DFT results

crystal & symmetry & functional & remark & result & measured \\
\hline
Ce2NCl2F & Ibam & r2SCAN+U & - & energy above hull 0.0 meV/atom; density 5.36 g/cm³ & - \\
SnK$_6$I$_8$ & Fm-3m & r2SCAN+rVV10 & - & energy above hull 9 meV/atom; cohesive energy 2.83 eV/atom; density 3.37 g/cm³; formation energy with spin-orbit coupling -1.437 eV/atom & - \\
ordered K$_3$OI$_{0.5}$Br$_{0.5}$ & P4/mmm & r2SCAN+rVV10 & - & energy above hull 2 meV/atom; cohesive energy 2.90 eV/atom; density 2.80 g/cm³; formation energy with spin-orbit coupling -1.477 eV/atom & - \\
InZnBrCl$_2$ & P2$_1$/m & r2SCAN+rVV10 & - & energy above hull 31 meV/atom; cohesive energy 2.81 eV/atom; density 4.04 g/cm³ & - \\
double perovskite TaLuBa$_2$O$_6$ & - & DFT (r2SCAN) & - & energy above hull 0.0 meV/atom; cohesive energy 6.83 eV/atom; density 8.19 g/cm³; formation energy with spin-orbit coupling -3.487 eV/atom & - \\
VLiK$_2$Cl$_6$ & Fm-3m & r2SCAN+U & - & energy above hull 11 meV/atom; density 2.43 g/cm³ & - \\
C$_{14}$H$_{20}$N$_2$O & P-1 & r2SCAN+rVV10 & - & energy above hull 148 meV/atom; cohesive energy 4.64 eV/atom; density 1.37 g/cm³ & - \\
CoTiP$_2$O$_8$ & P1 & r2SCAN+U & - & energy above hull 22 meV/atom; density 3.40 g/cm³ & - \\
PbFe2(SeO3)4 & P1 & r2SCAN+U & - & energy above hull 0.0 meV/atom; density 5.03 g/cm³; formation energy with spin-orbit coupling -1.187 eV/atom & PbFe2(SeO3)4 (triclinic, P-1): density = 5.09 g/cm³ (calculated from X-ray cell) \\
SnPtSe & P2$_1$3 & DFT (r2SCAN) & - & energy above hull 7 meV/atom; cohesive energy 4.46 eV/atom; density 10.34 g/cm³; formation energy with spin-orbit coupling -0.614 eV/atom & - \\
HoNdK$_2$Te$_4$ & P2/m & r2SCAN+rVV10 & 4f levels left out & energy above hull 4 meV/atom; density 5.22 g/cm³; formation energy with spin-orbit coupling -1.643 eV/atom & - \\
C$_{30}$H$_{18}$N$_6$ & P-1 & r2SCAN+rVV10 & - & energy above hull 278 meV/atom; cohesive energy 5.48 eV/atom; density 1.45 g/cm³ & - \\
BaPdO2 & Cmcm & DFT (r2SCAN) & - & energy above hull 31 meV/atom; cohesive energy 4.75 eV/atom; density 6.49 g/cm³ & - \\
Cu$_3$Ho$_3$Sb$_4$ & I-43d & DFT (r2SCAN) & 4f levels left out & energy above hull 0.0 meV/atom; density 9.05 g/cm³; formation energy with spin-orbit coupling -0.820 eV/atom & - \\
PtRb$_3$H$_5$ & P4/mbm & DFT (r2SCAN) & - & energy above hull 4 meV/atom; cohesive energy 2.60 eV/atom; density 4.26 g/cm³; formation energy with spin-orbit coupling -0.420 eV/atom & - \\
Ir(SH)S & P21/m & r2SCAN+rVV10 & - & energy above hull 52 meV/atom; cohesive energy 4.37 eV/atom; density 6.52 g/cm³; formation energy with spin-orbit coupling -0.347 eV/atom & - \\
YLiOSe & P4/nmm & DFT (r2SCAN) & - & energy above hull 23 meV/atom; cohesive energy 5.42 eV/atom; density 4.68 g/cm³ & - \\
C$_{10}$H$_{10}$Cl$_6$N$_2$Pt & Ibam & r2SCAN+rVV10 & - & energy above hull 173 meV/atom; cohesive energy 4.57 eV/atom; density 2.63 g/cm³; formation energy with spin-orbit coupling -0.294 eV/atom & - \\
KNI & P2$_1$/c & r2SCAN+rVV10 & - & energy above hull 44 meV/atom; cohesive energy 3.49 eV/atom; density 2.51 g/cm³; formation energy with spin-orbit coupling -1.091 eV/atom & - \\
Fr$_2$AgCmCl$_6$ & Fm-3m & r2SCAN+rVV10 & - & energy above hull 0.0 meV/atom; density 5.38 g/cm³; net moment 7 μB per formula unit; formation energy with spin-orbit coupling -2.141 eV/atom & - \\
CsTlRhCl6 & P312 & r2SCAN+rVV10 & - & energy above hull 120 meV/atom; cohesive energy 3.09 eV/atom; density 3.61 g/cm³; formation energy with spin-orbit coupling -1.206 eV/atom & - \\
SnAlAgSe$_4$ & I-4 & r2SCAN+rVV10 & - & energy above hull 14 meV/atom; cohesive energy 3.61 eV/atom; density 5.06 g/cm³; formation energy with spin-orbit coupling -0.580 eV/atom & - \\
NpAcRb$_2$Te$_4$ & P2/m & r2SCAN+rVV10 & - & energy above hull 8 meV/atom; cohesive energy 4.14 eV/atom; density 5.81 g/cm³; formation energy with spin-orbit coupling -1.533 eV/atom & - \\
Ca2MgO3 & P-3m1 & DFT (r2SCAN) & - & energy above hull 80 meV/atom; cohesive energy 5.46 eV/atom; density 3.45 g/cm³ & - \\
Sn$_3$Zn$_2$O$_8$ & C2/m & DFT (r2SCAN) & - & energy above hull 84 meV/atom; cohesive energy 4.44 eV/atom; density 6.36 g/cm³; formation energy with spin-orbit coupling -1.708 eV/atom & - \\
CuAu-ordered AlCuS$_2$ & - & DFT (r2SCAN) & - & energy above hull 13 meV/atom; cohesive energy 4.31 eV/atom; density 3.50 g/cm³ & AlCuS2 (I-42d): density = 3.45 g/cm³ \\
CeSr$_3$Na$_2$O$_6$ & C2/m & DFT (r2SCAN) & - & energy above hull 24 meV/atom; cohesive energy 5.18 eV/atom; density 4.82 g/cm³ & - \\
PbFePtO6 & P-3 & DFT (r2SCAN) & - & energy above hull 51 meV/atom; cohesive energy 4.36 eV/atom; density 8.44 g/cm³; formation energy with spin-orbit coupling -0.978 eV/atom & - \\
Ga$_2$TlCsCl$_8$ & R-3 & r2SCAN+rVV10 & - & energy above hull 7 meV/atom; cohesive energy 3.26 eV/atom; density 3.47 g/cm³; formation energy with spin-orbit coupling -1.603 eV/atom & - \\
CaMg(PO4)F & C2/c & DFT (r2SCAN) & - & energy above hull 0.0 meV/atom; cohesive energy 5.66 eV/atom; density 3.26 g/cm³ & density = 3.27 g/cm³ (isokite) \\
C4H6CuN3 & I-42d & r2SCAN+rVV10 & - & energy above hull 149 meV/atom; cohesive energy 4.60 eV/atom; density 2.17 g/cm³ & - \\
PaMg$_2$Cs$_3$S$_6$ & C2/m & r2SCAN+rVV10 & - & energy above hull 19 meV/atom; cohesive energy 4.29 eV/atom; density 4.52 g/cm³; formation energy with spin-orbit coupling -1.694 eV/atom & - \\